When ScGeSi [Cmcm, No. 63] is calculated with r2SCAN, harmonic, the RMS displacement of Ge along one axis at 298 K (r2SCAN) is 0.0843 Å.